* tantalum hemicarbide [Pnnm]: DFT-r2SCAN 11 component of the elastic stiffness tensor in Voigt notation 510 GPa, 12 component of the elastic stiffness tensor in Voigt notation 174 GPa, 13 component of the elastic stiffness tensor in Voigt notation 151 GPa, 22 component of the elastic stiffness tensor in Voigt notation 486 GPa, 23 component of the elastic stiffness tensor in Voigt notation 149 GPa, 33 component of the elastic stiffness tensor in Voigt notation 529 GPa
* LiTlPuBr6 [P-31c]: r2SCAN+rVV10 effective electron mass in the c direction 34 m0
* P [P-3m1], (0001) surface, ending in P over P, from the bulk band edges: r2SCAN+rVV10 surface ionization potential (IP) 5.07 eV
* Ba6N3Te [P2_1/m]: r2SCAN+rVV10 net spin moment with SOC 0.32 μB per formula unit
* Sc4SiSb [C2/c]: DFT-r2SCAN average volume per atom 21.8 Å^3/atom
* K2Zr(BO3)2 [R-3m], N at the O position (N_O): r2SCAN with HSE06 band edges acceptor ionization energy (0/1-) 2.38 eV, E_CBM - E(0/1-) 2.92 eV
* PON9 [P21/c]: r2SCAN+rVV10 E_hull 627 meV/atom, cohesive energy 4.27 eV atom⁻¹, density 1.93 g/cm³
* PaOCl [R-3m]: r2SCAN+rVV10 shifted to the HSE06 gap theoretical E_onset − Eg 0.06 eV, direct optical absorption onset E_onset at 10 μm⁻¹ 1.30 eV, direct contribution to the absorption coefficient at 589 nm 42 per μm, ideal solar conversion efficiency of a 0.5 micron thick PV cell without phonon-assisted absorption 31.2 %
* TiSn2O4 [P4_2/mbc], Nb at the Ti position (Nb_Ti): r2SCAN with HSE06 band edges number of unpaired electrons in the +1 charge state 0.00, number of unpaired electrons in the 0 charge state 1, number of unpaired electrons in the -1 charge state 0.00
* YNiSb [P6_3mc]: DFT-r2SCAN DOS at EF 0.092 per eV per atom
* CsTlPaCl6 [P-31c]: r2SCAN+rVV10 E_hull 58 meV/atom, cohesive energy 4.07 eV atom⁻¹, density 4.14 g/cm³, formation enthalpy with spin-orbit coupling -2.059 eV atom⁻¹
* crystalline NbVN2 on top of amorphous HfO2: r2SCAN with HSE06 band edges (remark: a learned potential made the glass; doubtful) p-type Schottky barrier height 4.187 eV